First-principles data

BaSrTi2O6 (space group P4mm), -1.2% uniaxial strain along [100]
functional: rigid-ion Morse (force field)
lowest optical phonon at the zone centre (negative if imaginary): 117.6 cm⁻¹